First-principles data

| Crystal | Symmetry | Method | Remark | Result |
|---|---|---|---|---|
| Na$_2$FeInO$_4$ | No. 10 | r2SCAN+U | - | net moment 0.00 μB/formula unit |
| Ba2AlSbS5 | Pnma | r2SCAN+rVV10 | - | magnetic moment 0.00 μB/formula unit |
| Gd$_2$Pd$_2$O$_7$ | No. 227 | r2SCAN meta-GGA | - | magnetic moment 0.00 μB per formula unit |
| YRu2Li3 | P6/mmm | WC | - | total magnetic moment per formula unit 0.00 μ_B |
| Ba$_2$ZnF$_6$ | No. 139 | r2SCAN meta-GGA | - | net magnetic moment 0.00 μB per formula unit |
| CaNiO3 | Pnma | r2SCAN meta-GGA | - | magnetic moment per formula unit 0.00 μB |
| RhVOF$_4$ | No. 9 | r2SCAN+U | the magnetic order is undecided | total spin moment 2.00 μB per formula unit |
| Mg24Zn7TiS32 | Pm-3m | GGA-PBEsol | the magnetic order is undecided | total spin moment 1.04 μB/formula unit |
| CsCl-type MnPd | - | PBEsol+SOC | not the ground state | net moment per formula unit 4.37 μB |
| O'3-NaNiO2 | C2/m | optB88-vdW | other calculations of this phase find no net moment | magnetic moment 1.00 μB per formula unit |
| UV$_2$O$_6$ | No. 162 | r2SCAN+U | - | total magnetic moment per formula unit 4.00 μB |
| CsNaSe | No. 194 | GGA-PBE | - | magnetic moment 0.00 μB per formula unit |
| Al$_2$Fe$_2$Co | No. 12 | GGA-PBE | another spin order may be lower | net moment per formula unit 5.65 μB |
| MgFe$_2$B$_2$ | No. 139 | r2SCAN meta-GGA | - | magnetic moment per formula unit 0.00 μB |
| La$_4$RuAg$_3$ | No. 123 | r2SCAN meta-GGA | - | net moment 0.00 μB/formula unit |
| WMn$_4$ | No. 87 | r2SCAN meta-GGA | another spin order may be lower | total spin moment 5.78 μB per formula unit |
| CdCl2-type cobalt dichloride | No. 166 | HSE06 hybrid DFT | other calculations of this phase find no net moment | magnetic moment per formula unit 3.0 μB |
| FeCoNi | No. 107 | GGA-PBEsol | - | total magnetic moment per formula unit 4.79 μ_B |
| VSi$_7$C$_8$ | No. 156 | DFT-LDA | - | net magnetic moment 0.42 μB per formula unit |
| LaRuGe$_3$ | No. 107 | r2SCAN meta-GGA | - | net magnetic moment 0.00 μB/formula unit |
| bismuthinite (bismuth trisulfide) | No. 62 | r2SCAN+rVV10 | - | total magnetic moment per formula unit 0.00 μ_B |
| cuprous hexafluoroantimonate (CuSbF$_6$) | No. 225 | HSEsol | - | magnetic moment per formula unit 0.00 μB |
| Sr6HfO8 | Fm-3m | r2SCAN0 | - | magnetic moment 0.00 μB per formula unit |
| K$_4$Pd$_2$TeSe$_2$S | No. 25 | vdW-DF3-opt2 | - | total magnetic moment 0.00 μB per formula unit |